## RbBiO2 (space group R-3m)
BLYP results
volume of the unit cell (hexagonal axes): 239.2 Å³
number of atoms in the cell: 12

## TiNbRu3Al (space group Amm2, No. 38)
BEEF-vdW results
volume of the conventional unit cell: 177.9 Å³
number of formula units Z: 2

## InGa3Te4 (space group P3m1)
rVV10 results
unit cell volume: 263.3 Å³
number of formula units Z: 1

## Heusler Co2MnSi (space group Fm-3m)
MACE-MPA-0 (machine-learned potential) results
unit cell volume (Z = 4): 176.2 Å³

## InGaTe3 (space group P63/mmc)
DFT-PBEsol results
cell volume V: 313.3 Å³
number of atoms in the cell: 10
volume per atom: 31.33 Å³

## RbNaS (space group P4/nmm, No. 129)
DFT (LDA) results
volume of the conventional unit cell (Z = 2): 154.1 Å³

## V2Ni3 (space group Immm, No. 71)
DFT (r2SCAN) results
unit cell volume (10 atoms): 113.3 Å³

## ScInCrF6 (space group C2, No. 5)
SevenNet-l3i5 (machine-learned potential) results
unit cell volume (18 atoms): 332.4 Å³

## NaCu2TaSe4 (space group P-42m, No. 111)
r2SCAN+rVV10 results
cell volume V (8 atoms): 222.0 Å³

## Y6O8(O2) (space group C2/m, No. 12)
r2SCANh results
cell volume (32 atoms): 423.0 Å³
volume per atom: 13.22 Å³

## ZrTiAg (space group I4mm, No. 107)
r2SCAN+SOC results
unit cell volume: 114.8 Å³
number of atoms in the cell: 6

## Sr5Bi2OS (space group P4/mmm)
hybrid DFT (HSE06) results
unit cell volume (Z = 1): 284.0 Å³

## UFeAs2 (space group P4/nmm, No. 129)
DFT-PBEsol results
conventional cell volume (8 atoms): 132.7 Å³

## K2TlVF6 (space group Fm-3m, No. 225)
MACE-MPA-0 (machine-learned potential) results
cell volume: 780.5 Å³
number of atoms in the cell: 40

## MoNb2Al9 (space group Fmmm, No. 69)
r2SCAN+SOC results
unit cell volume (Z = 4): 741.7 Å³

## KTl2SbBr6 (space group R3, No. 146)
r2SCAN+rVV10 results
cell volume V (hexagonal axes, Z = 3): 1087 Å³